SnInFe2O6 in P1 by r2SCAN+U => rms displacement at 298 K (Sn, a) 0.059 Å, rms displacement at 298 K (Sn, b) 0.059 Å, rms displacement at 298 K (Sn, c) 0.061 Å, rms displacement at 298 K (O, a) 0.072 Å, rms displacement at 298 K (O, b) 0.073 Å, rms displacement at 298 K (O, c) 0.078 Å
Ni3VSb2(PO4)6 in R3 by r2SCAN+U => mean Bader basin volume (Ni) 8.9 Å³, mean Bader basin volume (V) 6.1 Å³, mean Bader basin volume (Sb) 17.6 Å³, mean Bader basin volume (P) 2.9 Å³, mean Bader basin volume (O) 15.2 Å³
TlSb3F18 in P-3 by r2SCAN+rVV10 => shear modulus 10.6 GPa, Young's modulus 27.4 GPa, Poisson ratio 0.29, density 4.78 g/cm³, hydrostatic bulk modulus 21.3 GPa, universal anisotropy index 0.80
YScAu6 in C2/m by r2SCAN => unscreened plasma energy of free electrons 5.46 eV, least unscreened plasma energy over polarisations 4.94 eV, lowest plasmon 11.41 eV, plasmonic quality −ε1/ε2 at 633 nm 0.34, sunlight absorbed by an opaque piece 36 %, daylight through a 10 nm film 38 %
Sc4C2S in Cmcm by r2SCAN => elastic constant (C11) 271 GPa, elastic constant (C12) 61.6 GPa, elastic constant (C13) 54.9 GPa, elastic constant (C22) 213 GPa, elastic constant (C23) 78.9 GPa, elastic constant (C33) 207 GPa
Tb3Cu3Sb4 in I-43d, at 600 K by r2SCAN => frequency below which heat is carried in 100 nm grains (50%) 43 cm-1, frequency below which heat is carried in 100 nm grains (90%) 119 cm-1
MnCa2As2 in Ibam by r2SCAN => rms displacement at 298 K (Ca, a) 0.118 Å, rms displacement at 298 K (Ca, b) 0.107 Å, rms displacement at 298 K (Ca, c) 0.100 Å, rms displacement at 298 K (Mn, a) 0.092 Å, rms displacement at 298 K (Mn, b) 0.103 Å, rms displacement at 298 K (Mn, c) 0.090 Å
AsP in P-3m1 by rVV10 => lowest optical phonon at the zone centre (negative if imaginary) 34.22 cm⁻¹
cubic Cu3NbSe4(100) on top of kesterite Cu2ZnSnS4(001) by r2SCAN+rVV10 => shortest distance across 2.27 Å
SnMnNa2Cl6 in R3 by PBEsol => elastic constant C33 40.97 GPa, elastic constant C44 13.52 GPa, largest spin moment on one atom 4.402 μB, Poisson's ratio (Hill average) 0.343, longitudinal speed of sound in a polycrystal 3.923 km/s, transverse speed of sound in a polycrystal 1.920 km/s
tetragonal SrTiO3 in I4/mcm, +1.2% shear strain between [110] and [001] by PBEsol => lowest optical phonon at the zone centre (negative if imaginary) -69.76 cm⁻¹
C18H18GeSn in P-1 by r2SCAN+rVV10 => mean electron mass 2.70 m_e
Pbcm CaNb2O4(100) on F-43m BeTe(110) by r2SCAN+rVV10 => work of separation 0.838 J/m², shortest distance across 2.53 Å, interface dipole 0.0235 eV
CuY3SiS7 in P6_3, Mg atom occupying a Cu lattice site (Mg_Cu), at the defect's most favorable μ limit by r2SCAN with HSE06 band edges (remark: further charges may be stable) => formation energy with Fermi level in mid gap 0.73 eV
RuPo2 in Pnnm by r2SCAN => net moment 0.00 μB/atom
AuAg6Ba12 in R-3 by r2SCAN => energy of formation -0.20 eV/atom
Ti3Cs4S14 in C2/c by r2SCAN+rVV10 shifted to the HSE06 gap => refractive index at long wavelengths 2.35, electronic permittivity 5.50, refractive index at 589 nm 2.61, birefringence at long wavelengths 0.219, birefringence at 589 nm 0.491, onset of direct absorption at 1 per μm 2.28 eV
CoFeTaTi in F-43m by BLYP (remark: doubtful: it includes the strain energy of another functional's geometry) => energy of formation -0.26 eV/atom
Ti2ZrN3 in P4/nmm by PBEsol => density of states within about 0.4 eV of the Fermi level 0.393 states/eV per atom, shear modulus (Hill average) 181.1 GPa, Young's modulus (Hill average) 445.8 GPa, elastic constant C11 518.5 GPa, elastic constant C12 202.3 GPa, elastic constant C13 116.8 GPa
glassy Zr75Mo25 by r2SCAN (remark: a learned potential made the glass) => Kubo-Greenwood resistivity at 300 K 136 μΩ cm
NbPt8 in I4/mmm, neutral Pt vacancy (next to 1 Nb and 11 Pt), 27-atom cell by HSE06 => density of states within about 0.4 eV of the Fermi level 0.605 states/eV per atom
Na2ZrSe3 in C2/m, at 300 K by r2SCAN => frequency below which heat is carried in 100 nm grains (50%) 50 cm-1, frequency below which heat is carried in 100 nm grains (90%) 121 cm-1
In2CuAgNi2 in P3m1 by PBEsol+DMFT => largest lasting moment of a d shell in the paramagnet 0.084 μB, largest instantaneous moment of a d shell 0.953 μB, mass enhancement of the quasiparticles 1.296
Al2IrCo in Fm-3m by r2SCAN => unscreened plasma energy of free electrons 4.49 eV, sunlight absorbed by an opaque piece 46 %, daylight through a 10 nm film 30 %, mean interband ε2 from 800 to 2500 nm 24